DFT results

| formula | symmetry | system | theory | mean in-plane tensile surface stress [N/m] |
|---|---|---|---|---|
| YRh3B2 | P6/mmm | (11-21) surface, ending in half a plane of Rh over YRh2B2 | r2SCAN | 2.4 |
| Sr2(O2)F2(110) surface | C2/m | outermost layer SrF, subsurface O | r2SCAN | 1.5 |
| Ba3SiO5(100) surface | I4/mcm | outermost layer Ba, subsurface 2 O | r2SCAN | 0.5 |
| CeSb2 | Cmce | (111) surface, ending in Sb over Sb and Sb | r2SCAN+rVV10 | -0.1 |
| monoclinic MnC2O4·2H2O(100) surface | - | outermost layer H, subsurface O | r2SCAN+U+rVV10 | 0.1 |
| Sr3AlSb3(201) surface | Cmce | outermost layer Sr, subsurface Sb, Sr, Sb, Al, Sr, Sb and Sr | r2SCAN+rVV10 | 0.4 |
| CaBi2RhO6(010) surface | P2_1/c | outermost layer a half layer of O, subsurface O, BiO, CaRh, BiO, O, 2 O and O | r2SCAN | 0.7 |
| Ti2CrRh | P4/mmm | (110) surface, ending in Ti2CrRh over Ti2CrRh | r2SCAN | 1.1 |